Crystal  Space group  Functional  Volume of the unit cell [Å³]  Number of atoms in the cell
GaAlP2  P-4m2  GFN1-xTB (tight binding)  87.67  4